Simulation summary

Task: estimate the DFT-HSE06 result for ordered Sn0.25Si0.75 (space group P-4m2, tetragonal) ([100] axis strained uniaxially by -2.4%).
Answer: calculated smallest direct gap 0.794 eV

Task: estimate the PBEsol0 result for wurtzite SiC (+1.6% (0001) biaxial strain).
Answer: calculated smallest direct gap 5.523 eV
Measurements on unstrained SiC (3C, F-43m) find a smallest direct gap of 6.0 eV (298 K).